Computed values

hexagonal SrCl₂ (P6₃/mmc, No. 194) | AM05 | volume of the unit cell: 144.7 Å³ | number of formula units Z: 2 | volume per atom: 24.11 Å³
orthorhombic NaSe (Cmce, No. 64) | r²SCAN (remark: doubtful: it relaxed to a cell whose proportions differ from the given one's by over 8%) | volume of the unit cell (16 atoms): 395.3 Å³
MgMn4O8 (R-3m) | GGA-PBEsol | volume of the unit cell (hexagonal axes, Z = 3): 402.2 Å³
trigonal Li₂LaAgP₂ (P3m1, No. 156) | r²SCAN+rVV10 | volume of the unit cell: 108.8 Å³ | number of formula units Z: 1
hexagonal ZrTiGe (P-62m, No. 189) | GGA-PBEsol | volume of the unit cell (9 atoms): 158.8 Å³ | volume per atom: 17.64 Å³
hexagonal ZnReN₂ (P6₃/mmc, No. 194) | r²SCAN | volume of the unit cell (8 atoms): 85.92 Å³ | volume per atom: 10.74 Å³
beta-GaS | r²SCAN+rVV10 | volume of the unit cell: 172.7 Å³ | number of atoms in the cell: 8
Cd5ZnS6 (Cm) | Stillinger-Weber (force field) | volume of the unit cell: 574.8 Å³ | number of atoms in the cell: 24